Computed values

Calculations on wurtzite GeSi (#186) with MACE-MPA-0 (machine-learned potential) yield a unit cell volume of 87.49 Å³ and a number of formula units Z of 2. With GGA-PBEsol, we obtain for cubic Au<sub>2</sub>SnIn intermetallic (#225) a unit cell volume (Z = 4) of 332.2 Å³. With r²SCAN+U+rVV10, we obtain for rhombohedral NiO<sub>3</sub>Si (#148) a unit cell volume (hexagonal axes, Z = 6) of 260.4 Å³ and a volume per atom of 8.680 Å³. Calculations on rhombohedral InGaO<sub>3</sub> (indium gallium oxide) (#161) with SevenNet-0 (machine-learned potential) yield a unit cell volume (hexagonal axes) of 345.5 Å³ and a number of formula units Z of 6. With r²SCAN, we obtain for Li4OCl2 (I4/mmm) a unit cell volume of 182.6 Å³, a number of formula units Z of 2 and a volume per atom of 13.04 Å³. With HSE, we obtain for Sc3Te2Se (P-3m1) a unit cell volume (Z = 1) of 140.5 Å³ and a volume per atom of 23.42 Å³. With r²SCAN, we obtain for rhombohedral ordered Mg<sub>0.4</sub>Zn<sub>0.6</sub>S (#160) a unit cell volume (hexagonal axes) of 623.3 Å³ and a number of atoms in the cell of 30. With GGA-PBEsol, we obtain for YAsS2 (Cm) a unit cell volume (Z = 4) of 417.4 Å³. With GGA-PBEsol, we obtain for tetragonal SrCaSn<sub>2</sub>O<sub>6</sub> (strontium calcium tin oxide) (#121) a unit cell volume (20 atoms) of 258.1 Å³. Calculations on Na2PbSnCl6 (R3) with PET-OMAD-S (machine-learned potential) yield a unit cell volume (hexagonal axes) of 843.0 Å³ and a number of atoms in the cell of 30. Calculations on WMoSi4 (C2/m) with GGA-PBEsol yield a unit cell volume (24 atoms) of 320.0 Å³. Calculations on rhombohedral CdSnAs<sub>2</sub> (cadmium tin arsenide) (#166) with r²SCAN+D3(BJ) yield a unit cell volume (hexagonal axes, 12 atoms) of 268.3 Å³.